Simulation summary

Ba2Pd2Sn (C2/c)
functional: r²SCAN
convex hull distance ΔE_hull: 44 meV atom⁻¹
E_coh: 3.83 eV/atom
N(EF): 0.65 per eV per atom
bare Sommerfeld coefficient: 7.65 mJ/(mol K²)
volumetric mass density: 7.18 g/cm^3
formation energy with SOC: -0.716 eV/atom